Simulation summary

According to optB86b-vdW, rhombohedral KSbO₃ [R-3, #148] has a conventional cell volume (hexagonal axes) of 467.4 Å³ and a number of atoms in the cell of 30.
According to DFT (LDA), hexagonal HfZrC₂ (hafnium zirconium carbide) [P-6m2, #187] has a conventional cell volume of 48.70 Å³ and a number of formula units Z of 1.
At the DFT-PBEsol level, orthorhombic Zn₂CdO₃ (zinc cadmium oxide) [Cmc2₁, #36] shows a conventional cell volume (Z = 4) of 312.7 Å³ and a volume per atom of 13.03 Å³.
At the revPBE+D3 level, Mn3B4 [Immm] shows a conventional cell volume (Z = 2) of 107.7 Å³.
At the BEEF-vdW level, MgAl2O4 spinel [Fd-3m] shows a conventional cell volume of 546.1 Å³ and a number of formula units Z of 8.
According to SCAN, monoclinic ordered Cs₀.₅K₀.₅O [C2/c, #15] has a conventional cell volume of 362.6 Å³, a number of atoms in the cell of 16 and a volume per atom of 22.66 Å³.
According to DFT-r2SCAN, ScPdP [P-62m] has a conventional cell volume (9 atoms) of 142.6 Å³.
At the MACE-MPA-0 (machine-learned potential) level, HfTiC2 [P4/mmm] shows a conventional cell volume of 46.29 Å³ and a number of atoms in the cell of 4.
According to RPBE, trigonal Cs₂HfZrBr₆ (cesium hafnium zirconium bromide) [P-3m1, #164] has a conventional cell volume of 359.3 Å³, a number of formula units Z of 1 and a volume per atom of 35.93 Å³.
At the r2SCAN+D3(BJ) level, trigonal HgB₂C₈N₈ [P-3m1, #164] shows a conventional cell volume (Z = 1) of 310.4 Å³.
At the PET-OMat-S (machine-learned potential) level, trigonal BaSr₂O₃ (barium strontium oxide) [P-3m1, #164] shows a conventional cell volume of 114.3 Å³, a number of formula units Z of 1 and a volume per atom of 19.05 Å³.
At the RPBE level, rhombohedral Al₂NP [R3m, #160] shows a conventional cell volume (hexagonal axes, Z = 3) of 187.0 Å³.
According to EAM (force field), delta-Al₃Ni₂ [P-3m1, #164] has a conventional cell volume (Z = 1) of 67.15 Å³.
At the r2SCAN+U level, O3-NaVO₂ shows a conventional cell volume (hexagonal axes) of 125.4 Å³ and a number of atoms in the cell of 12.
According to DFT-HSE06, tetragonal HgZnGeS₄ [I-4, #82] has a conventional cell volume (14 atoms) of 330.4 Å³ and a volume per atom of 23.60 Å³.
At the r2SCAN+rVV10 level, cubic Sn₆SiO₈ [F-43m, #216] shows a conventional cell volume (60 atoms) of 1087 Å³ and a volume per atom of 18.12 Å³.
According to DFT-HSE06, monoclinic V-Zn-Al-Ga compound V₃Zn₆Al₂Ga [C2/m, #12] has a conventional cell volume of 333.9 Å³ and a number of formula units Z of 2.
At the optB86b-vdW level, SrGaAs [P3m1] shows a conventional cell volume (Z = 1) of 77.69 Å³.
According to DFT-r2SCAN, Pd2GaPb3 [Fmm2] has a conventional cell volume (24 atoms) of 525.9 Å³.
At the HSE06+D3(BJ) level, monoclinic La₃YTeSe₃At₄ [Cm, #8] shows a conventional cell volume of 880.8 Å³ and a number of formula units Z of 2.
According to DFT-PBE, trigonal Li₂ZnSi₃ (lithium zinc silicide) [P3m1, #156] has a conventional cell volume of 94.39 Å³ and a number of formula units Z of 1.
According to DFT-r2SCAN, cubic Nb-Rh-Co-Cu compound NbRhCoCu [F-43m, #216] has a conventional cell volume of 212.6 Å³, a number of formula units Z of 4 and a volume per atom of 13.29 Å³.
At the DFT-HSE06 level, tetragonal BaScSiF [P4/nmm, #129] shows a conventional cell volume (8 atoms) of 201.7 Å³.
At the DFT-r2SCAN level, tetragonal CuBe₂GaTe₄ (copper beryllium gallium telluride) [I-42m, #121] shows a conventional cell volume of 398.9 Å³ and a number of atoms in the cell of 16.
According to PBE+U, monoclinic LiNiMo₂O₈ (lithium nickel molybdenum oxide) [C2/c, #15] has a conventional cell volume (48 atoms) of 537.1 Å³ and a volume per atom of 11.19 Å³.
At the DFT-PBEsol level, monoclinic In₃GaAl₂P₆ (indium gallium aluminum phosphide) [Cm, #8] shows a conventional cell volume of 545.1 Å³, a number of formula units Z of 2 and a volume per atom of 22.71 Å³.
At the rev-vdW-DF2 level, trigonal Cs₄SnSbF₃ [P3m1, #156] shows a conventional cell volume of 285.4 Å³ and a number of formula units Z of 1.
According to DFT-r2SCAN, monoclinic Sn₃SiO₈ [P2/m, #10] has a conventional cell volume of 132.1 Å³, a number of formula units Z of 1 and a volume per atom of 11.01 Å³.
According to DFT-PBEsol, MnPd6In [I4mm] has a conventional cell volume of 240.2 Å³, a number of formula units Z of 2 and a volume per atom of 15.01 Å³.
According to DFT-HSE06, In4Te3 [R-3m] has a conventional cell volume (hexagonal axes, Z = 3) of 641.1 Å³.
According to DFT-r2SCAN, Y2AgIn [Fm-3m] has a conventional cell volume of 406.7 Å³ and a number of formula units Z of 4.
At the SevenNet-0 (machine-learned potential) level, hexagonal CsTaSe₃ (cesium tantalum selenide) [P6₃mc, #186] shows a conventional cell volume (10 atoms) of 331.6 Å³.